Calculated properties

DFT-r2SCAN gives Ti4VSiSb2 [I4/mcm] a Vzz at the Ti nucleus of 1.12 ×10²¹ V/m², an electric field gradient asymmetry η at the titanium nucleus of 0.43, a Ti quadrupolar coupling magnitude of 6.71 MHz, a maximum titanium nuclear quadrupole resonance (NQR) frequency of 1.41 MHz, a Vzz at the V nucleus of -3.57 ×10²¹ V/m² and an electric field gradient asymmetry η at the vanadium nucleus of 0.01.

DFT-r2SCAN predicts that YFe₂ [#141] has a Vzz at the Y nucleus of 2.80 ×10²¹ V/m², an electric field gradient asymmetry η at the yttrium nucleus of 0.00, a Vzz at the Fe nucleus of -5.42 ×10²¹ V/m² and an electric field gradient asymmetry η at the iron nucleus of 0.36.

r2SCAN+rVV10 gives Y₈RhGe₃Te₄ [#166] a Vzz at the Ge nucleus of -1.20 ×10²¹ V/m², an electric field gradient asymmetry η at the germanium nucleus of 0.70, a Ge quadrupolar coupling magnitude of 5.70 MHz and a maximum germanium nuclear quadrupole resonance (NQR) frequency of 0.912 MHz.

DFT-r2SCAN gives ZnMoO₄·H₂O [#15] a Vzz at the Zn nucleus of 6.59 ×10²¹ V/m², an electric field gradient asymmetry η at the zinc nucleus of 0.24, a Zn quadrupolar coupling magnitude of 19.4 MHz, a maximum zinc nuclear quadrupole resonance (NQR) frequency of 5.77 MHz, a Vzz at the Mo nucleus of -2.45 ×10²¹ V/m² and an electric field gradient asymmetry η at the molybdenum nucleus of 0.94.

r2SCAN+rVV10 gives Fr₂TlCl₃ [#167] a Vzz at the Fr nucleus of -5.25 ×10²¹ V/m², an electric field gradient asymmetry η at the francium nucleus of 0.00, a Vzz at the Tl nucleus of -4.31 ×10²¹ V/m², an electric field gradient asymmetry η at the thallium nucleus of 0.00, a Vzz at the Cl nucleus of 3.17 ×10²¹ V/m² and an electric field gradient asymmetry η at the chlorine nucleus of 0.31.

DFT-r2SCAN gives Ba₃Cu₂Sn₄ [#12] a Vzz at the Cu nucleus of 3.73 ×10²¹ V/m², an electric field gradient asymmetry η at the copper nucleus of 0.20, a Cu quadrupolar coupling magnitude of 19.8 MHz and a maximum copper nuclear quadrupole resonance (NQR) frequency of 9.98 MHz.

DFT-r2SCAN gives AgIrCl2F4 [C2/m] a Vzz at the Cl nucleus of 18.5 ×10²¹ V/m², an electric field gradient asymmetry η at the chlorine nucleus of 0.47, a Cl quadrupolar coupling magnitude of 36.6 MHz and a maximum chlorine nuclear quadrupole resonance (NQR) frequency of 19.0 MHz.

DFT-r2SCAN predicts that Y3Ni8Sn [R3m] has a Vzz at the Sn nucleus of 0.66 ×10²¹ V/m² and an electric field gradient asymmetry η at the tin nucleus of 0.00.

DFT-r2SCAN gives PdCu₆Zn [#187] a Vzz at the Pd nucleus of 0.78 ×10²¹ V/m², an electric field gradient asymmetry η at the palladium nucleus of 0.00, a Pd quadrupolar coupling magnitude of 12.4 MHz, a maximum palladium nuclear quadrupole resonance (NQR) frequency of 3.71 MHz, a Vzz at the Zn nucleus of 0.44 ×10²¹ V/m² and an electric field gradient asymmetry η at the zinc nucleus of 0.00.

DFT-r2SCAN gives berlinite (aluminium orthophosphate) a Vzz at the Al nucleus of 1.06 ×10²¹ V/m², an electric field gradient asymmetry η at the aluminum nucleus of 0.37, an Al quadrupolar coupling magnitude of 3.75 MHz, a maximum aluminum nuclear quadrupole resonance (NQR) frequency of 1.10 MHz, a Vzz at the P nucleus of 0.53 ×10²¹ V/m² and an electric field gradient asymmetry η at the phosphorus nucleus of 0.83.

DFT-r2SCAN gives CuAg₂In₂ [#15] a Vzz at the Cu nucleus of 4.12 ×10²¹ V/m², an electric field gradient asymmetry η at the copper nucleus of 0.17, a Cu quadrupolar coupling magnitude of 21.9 MHz, a maximum copper nuclear quadrupole resonance (NQR) frequency of 11.0 MHz, a Vzz at the Ag nucleus of -4.71 ×10²¹ V/m² and an electric field gradient asymmetry η at the silver nucleus of 0.97.

r2SCAN+rVV10 gives La₃Sb [#221] a Vzz at the La nucleus of 10.6 ×10²¹ V/m², an electric field gradient asymmetry η at the lanthanum nucleus of 0.00, a La quadrupolar coupling magnitude of 53.0 MHz, a maximum lanthanum nuclear quadrupole resonance (NQR) frequency of 11.4 MHz and a Vzz at the Sb nucleus of 0.00 ×10²¹ V/m².

DFT-r2SCAN gives Ca₂MgCu₃ [#166] a Vzz at the Ca nucleus of 0.36 ×10²¹ V/m², an electric field gradient asymmetry η at the calcium nucleus of 0.00, a Ca quadrupolar coupling magnitude of 0.359 MHz, a maximum calcium nuclear quadrupole resonance (NQR) frequency of 0.077 MHz, a Vzz at the Mg nucleus of -0.75 ×10²¹ V/m² and an electric field gradient asymmetry η at the magnesium nucleus of 0.00.

DFT-r2SCAN gives La2RhGe2 [C2/m] a Vzz at the Rh nucleus of 6.76 ×10²¹ V/m² and an electric field gradient asymmetry η at the rhodium nucleus of 0.13.

DFT-r2SCAN gives MgTaFe₄ [#216] a Vzz at the Mg nucleus of 0.00 ×10²¹ V/m², a Vzz at the Ta nucleus of 0.00 ×10²¹ V/m², a Vzz at the Fe nucleus of -7.41 ×10²¹ V/m² and an electric field gradient asymmetry η at the iron nucleus of 0.00.

DFT-r2SCAN gives ZrMnAs [#139] a Vzz at the Zr nucleus of -5.06 ×10²¹ V/m², an electric field gradient asymmetry η at the zirconium nucleus of 0.00, a Zr quadrupolar coupling magnitude of 21.5 MHz, a maximum zirconium nuclear quadrupole resonance (NQR) frequency of 6.46 MHz, a Vzz at the Mn nucleus of -3.28 ×10²¹ V/m² and an electric field gradient asymmetry η at the manganese nucleus of 0.42.